Simulation summary

DFT (PBE) run on Mg6Co7 [R-3m, No. 166] finished: total magnetic moment per atom = 0.00 μ_B/atom
DFT (PBE) run on MnCoF4 [Cmm2, No. 35] finished: highest spin magnetic moment among all atomic sites = 4.544 μ_B
DFT (PBE) run on ScFe [Pm-3m, No. 221] finished: maximum magnetic moment on an individual atom = 1.19 μ_B, Js = 0.30 T, spin polarization ratio at the Fermi energy (absolute value) = 80 %, lowest energy among non-FM spin configurations, referenced to FM = 35 meV per magnetic atom
r2SCAN meta-GGA run on AlB2-type VB2 [P6/mmm], +4.5% shear strain between [0001] and [11-20] finished: λe-ph = 0.329, electron MFP at 300 K = 9.126 nm
r2SCAN+U run on KLiO [P4/nmm] finished: formation energy = -1.48 eV/atom
r2SCAN meta-GGA run on AuGeSb2Se5 [P2/m, No. 10] finished: clamped-ion dielectric permittivity ε(∞) = 23.75
PW91 run on RuCuAl2 [P4/mmm, No. 123] finished: calculated energy band gap = 0.00 eV
DFT (PBEsol) run on ZrTiAs [I4/mmm] finished: ωln = 23.0 meV, electron–phonon coupling constant times mean square phonon energy = 154 meV²